When VWSb in I4/mmm is calculated with r2SCAN+rVV10, the unit cell volume is 229.8 Å³ and the number of atoms in the cell is 12.
We ran r2SCAN on NiPt in Pm-3m and found that its unit cell volume (Z = 1) is 25.89 Å³.
When B2 TiRu in Pm-3m is calculated with PBEsol, the unit cell volume is 28.22 Å³, the number of atoms in the cell is 2 and the volume per atom is 14.11 Å³.
We ran BLYP on Zr3Te2S in R32 and found that its unit cell volume (hexagonal axes, Z = 3) is 424.6 Å³ and its volume per atom is 23.59 Å³.
When Pb(OH)Cl in C2/m is calculated with rev-vdW-DF2, the unit cell volume (16 atoms) is 282.9 Å³.
We ran PBEsol on Zr4C in Pm-3m and found that its unit cell volume is 95.81 Å³ and its number of atoms in the cell is 5.
When ZnMgS2 in P4/mmm is calculated with PET-OMAD-S (machine-learned potential), the unit cell volume is 66.38 Å³ and the number of formula units Z is 1.
We ran HSE06 on In5GaP2Bi4 in C2 and found that its unit cell volume is 778.7 Å³, its number of formula units Z is 2 and its volume per atom is 32.45 Å³.
When Co3CuAl in P2/m is calculated with PET-OMat-S (machine-learned potential), the unit cell volume (Z = 2) is 116.3 Å³.
We ran HISS on Mg2Li in C2/c and found that its unit cell volume (Z = 4) is 261.9 Å³.
We ran PBE+U on Li2V3O4F4 in Pm and found that its unit cell volume is 149.4 Å³ and its number of formula units Z is 1.
We ran r2SCAN on Sr2Pt4Ga3Al in P-4m2 and found that its unit cell volume is 195.6 Å³ and its number of formula units Z is 1.
We ran SevenNet-l3i5 (machine-learned potential) on HfZrTiMnAl3 in P3m1 and found that its unit cell volume (7 atoms) is 122.4 Å³.
When CuPt-ordered Ga2PAs in R3m is calculated with r2SCAN+D3(BJ), the unit cell volume (hexagonal axes) is 256.9 Å³, the number of formula units Z is 3 and the volume per atom is 21.41 Å³.
We ran PBEsol on Zr3NbV4Ge4 in I4mm and found that its unit cell volume (24 atoms) is 385.1 Å³ and its volume per atom is 16.04 Å³.
When In2Au2O3S3 in C2 is calculated with SevenNet-0 (machine-learned potential), the unit cell volume (Z = 2) is 384.2 Å³.
We ran PET-OMAD-S (machine-learned potential) on PbGe12Si3 in P3m1 and found that its unit cell volume (Z = 1) is 370.1 Å³ and its volume per atom is 23.13 Å³.
When MgTiN2 in I41/amd is calculated with LDA, the unit cell volume is 149.4 Å³ and the number of formula units Z is 4.
When La2CuZnN in P4/mmm is calculated with PBEsol, the unit cell volume (Z = 1) is 100.2 Å³ and the volume per atom is 20.04 Å³.
We ran PET-OMat-S (machine-learned potential) on HfZr5FeNi in Fmm2 and found that its unit cell volume (32 atoms) is 622.0 Å³.
When TlTaO3 in Fd-3m is calculated with PBEsol, the unit cell volume is 1202 Å³ and the number of formula units Z is 16.
When Ta2NbB6 in R-3m is calculated with PET-OMAD-S (machine-learned potential), the unit cell volume (hexagonal axes, 27 atoms) is 244.5 Å³.
We ran SCAN+rVV10 on Mg2CdO3 in P-6m2 and found that its unit cell volume (Z = 2) is 152.3 Å³.
When Sr2AgAu4Zn3 in P-4m2 is calculated with r2SCAN, the unit cell volume is 217.4 Å³ and the number of atoms in the cell is 10.